Simulation summary

Sr2YCu2NbO8 in P4/mmm, tetragonal by DFT-HSE06 -> largest sphere-integrated Cu moment magnitude 0.69 μB
YBi(PO4)2 in I-4m2, tetragonal, temperature: 300 K by DFT-r2SCAN -> frequency at 50% cumulative lattice thermal conductivity 63 1/cm, frequency at 90% cumulative lattice thermal conductivity 209 1/cm
ordered GeTe0.875Se0.125 in R3m, rhombohedral, hole-type charge carriers by r2SCAN + SOC (remark: The undoped crystal's own electrons and holes change the coefficient by 10 μV/K or more up to 10¹⁸ per cm³ at 600 K and up to 10¹⁹ at 900 K, and the second set's often at heavier doping and lower temperature too. Those values hang on the gap, and on giving electrons and holes the same relaxation time. r2SCAN usually makes a gap too narrow. HSE06 gives these bands a gap of 0.52 eV) -> (S²σ/τ)_max at T = 300 K 20 ×10¹⁰ W/(m K² s), (S²σ/τ)_max at T = 600 K 53 ×10¹⁰ W/(m K² s), (S²σ/τ)_max at T = 900 K 81 ×10¹⁰ W/(m K² s)
crystalline TaWN2/a-HfSiO4 gate stack by DFT-r2SCAN (remark: a learned potential made the glass) -> work function of the separated electrode 5.078 eV, unrelaxed W_sep 0.755 J/m²
Y2IrGe2 in P4/mbm, tetragonal by DFT-r2SCAN -> Fermi-level density of states 0.46 per eV per atom
CuCmOS in P4/nmm, tetragonal by DFT-r2SCAN -> Cm spin moment magnitude (with SOC) 6.14 μB
MgGa2Se2S2 in R-3m, N on Se's site, in the growth that favours it most by r2SCAN+rVV10 with HSE06 band edges -> E_form (E_F at midgap) 1.99 eV
Ca4Bi6O13 in Amm2, at 5 GPa by MACE-MPA-0+D3(BJ) (machine-learned potential) -> lowest zone-center optical phonon frequency (negative if imaginary) 57.86 1/cm
RhPt2Zn3 in P4/mmm, tetragonal by DFT-r2SCAN -> imaginary dielectric function ε_2 (interband only) at 3 eV 10, imaginary dielectric function ε_2 (interband only) at 5 eV 6.2
MnCo2Sn3 in Cmmm by DFT-r2SCAN -> ρλ product along the least favorable axis 79.5 ×10⁻¹⁶ Ω m²
NiMnTeO6 in P42nm by r2SCAN+U and HSE06 (remark: signs depend on the cell's orientation) -> piezoelectric stress coefficient e15 0.06 C m⁻², piezoelectric stress coefficient e31 -0.11 C m⁻², piezoelectric stress coefficient e33 0.13 C m⁻²
CsCl-type CaPd in Pm-3m, cubic by HSE12 -> density of states within about 0.4 eV of the Fermi energy 0.241 states/eV per atom
La2Sb on CdTe(001) by DFT-r2SCAN -> interface energy per unit area -1.47 J/m²
In2AlN3 in Cmc21, orthorhombic by DFT-r2SCAN -> ε_inf 6.09, ε_ionic 4.95, refractive index (RI) 2.47, Δn 0.021, sub-gap reflectivity R 0.179, electronic polarizability 12.3 Å³ per formula unit
Gd6Co2Al in Immm by DFT-r2SCAN -> bulk modulus 48 GPa
BaCu in P63/mmc, hexagonal by DFT-r2SCAN -> ω_p (E ∥ a) 2.7 eV, plasma frequency ω_p along c 2.7 eV
K2Pb2Ge2O7 in P-3, trigonal by DFT-r2SCAN -> strongest infrared line wavenumber 721 1/cm, integrated IR intensity (strongest peak) 3729 km/mol, sum of IR intensities 7484 km/mol, ω_LO,max 902 1/cm
Tl2TiF6 in P-3m1, trigonal by DFT-r2SCAN -> mean atoms-in-molecules (AIM) basin volume for Tl 26.8 Å³, mean atoms-in-molecules (AIM) basin volume for Ti 6.5 Å³, mean atoms-in-molecules (AIM) basin volume for F 14.2 Å³
Sr2Pd3Ge5 in Ibam, orthorhombic by DFT-r2SCAN -> main component V_zz of the EFG tensor at Sr 1.45 ×10²¹ V/m², asymmetry parameter of the electric field gradient at Sr 0.73, magnitude of the Sr quadrupole coupling constant 10.7 MHz, highest nuclear quadrupole resonance frequency of strontium 1.71 MHz
PdGeO4 in C2/m, monoclinic, Ge_i defect by r2SCAN+rVV10 with HSE06 band edges (remark: further charges may be stable) -> E_ZPL (hole capture, initial charge +3) 1.27 eV, lattice relaxation energy for hole capture by the +3 charge state 0.49 eV, avg. phonon energy (h⁺ capture at q = +3) 62 meV, lower bound on the Huang–Rhys factor S for hole capture in charge state +3 7.8, classical nonradiative hole-trapping barrier (defect charge +3 before capture) 0.31 eV, vertical emission energy for radiative hole capture by the +3 state 0.78 eV
PbGeSbO6 in P-31c, trigonal by DFT-r2SCAN -> NN Ge–O separation 1.90 Å, NN Sb–O separation 1.98 Å, NN Pb–O separation 2.38 Å
MgZn2Te3 in Cc, monoclinic, temperature: 300 K by r2SCAN+rVV10 -> intragrain lattice thermal conductivity along a for a grain size of 100 nm 4.0 W m-1 K-1, lattice thermal conductivity κ_L of an individual 100 nm crystallite along the b axis 3.6 W m-1 K-1, grain-interior phonon thermal conductivity parallel to c at 100 nm grain size 4.1 W m-1 K-1
Y2BiIrO8 in Cmmm, orthorhombic, temperature: 600 K by DFT-r2SCAN -> κ_L 6.5 W m-1 K-1, lattice thermal conductivity without isotope scattering 6.5 W m-1 K-1, lattice thermal conductivity at a crystallite size of 100 nm 4.8 W m-1 K-1, lattice thermal diffusivity α_L 2.3 mm²/s, C_V 2.83 MJ/(m³ K), heat-capacity-weighted anharmonic linewidth-to-frequency ratio in percent 3.4
Ca2LaMg2 in Cmcm, orthorhombic by DFT-r2SCAN -> ρλ product along the least favorable axis 65.5 ×10⁻¹⁶ Ω m², current spin polarization 3 %
BaSi7N10 in Pc, monoclinic, v_N defect, 2a (0.22, 0.16, 0.34) by DFT-HSE06 (remark: further charges may be stable) -> (-/3-) level relative to the valence band maximum 4.85 eV, (-/3-) level's depth below the conduction band minimum 0.42 eV
FeCoGe4 in P4/nbm, tetragonal by r2SCAN with spin-orbit coupling in second variation -> orbital magnetic moment of the most magnetic atom (r2SCAN) 0.064 μB
Ti5Sn3 in P63/mcm, hexagonal, Sb_Sn defect, sublattice concentration 1/12 by DFT-PBEsol -> density of states within about 0.4 eV of the Fermi energy 0.938 states/eV per atom
Ge3SiO8 in P3221, O vacancy, site 6c at 0.19 0.55 0.92 by DD-RSH-CAM (remark: further charges may be stable) -> E_ZPL (hole capture, initial charge -1) 7.88 eV, lattice relaxation energy for hole capture by the -1 charge state 1.69 eV, avg. phonon energy (h⁺ capture at q = -1) 65 meV, classical nonradiative hole-trapping barrier (defect charge -1 before capture) 5.67 eV, vertical emission energy for radiative hole capture by the -1 state 6.19 eV, emission linewidth at 300 K for hole capture by the -1 charge state 0.85 eV
BiScO3 in R3c, rhombohedral by DFT-r2SCAN -> calculated density 7.271 g cm⁻³, mean nearest-neighbor separation 2.094 Å, unit-cell parameter a 5.756 Å, lattice constant c 14.42 Å, Sc-site bond length averaged over the 6 nearest neighbours 2.124 Å
V4MnFe3 in P4/mmm, tetragonal by DFT-r2SCAN -> magnetization M 0.33 μB per atom
SrCu2Se2 in P-3m1 by DFT-HSE06 -> theoretical E_g^dir 1.659 eV
AgCuIn2Te4 in I-42m by PET-OMat-S (machine-learned potential) -> volume per atom 33.0 Å^3/atom